First-principles data

rhombohedral CaGeF₆ (R3̄) / r2SCAN / cell volume (hexagonal axes) 340.8 Å³ / number of atoms in the cell 24
triclinic Na₂Si₄O₉ (sodium tetrasilicate) (P1) / r2SCAN / unit cell volume (Z = 1) 211.2 Å³
RuPtAl2 (P4/mmm) / HSE06 / unit-cell volume 53.98 Å³ / number of atoms in the cell 4
tetragonal MgCd₂ZnSe₄ (I4̄2m) / r2SCAN+rVV10 / unit-cell volume 419.4 Å³ / number of formula units Z 2 / volume per atom 26.21 Å³